## Hf2CP (P63/mmc)
DFT (r2SCAN) results
isochoric heat capacity (50 K): 17.6 J/(mol K)
isochoric heat capacity (100 K): 42.8 J/(mol K)
isochoric heat capacity (200 K): 71.2 J/(mol K)
isochoric heat capacity (298 K): 83.6 J/(mol K)
isochoric heat capacity (600 K): 95.2 J/(mol K)
isochoric heat capacity (1000 K): 98.0 J/(mol K)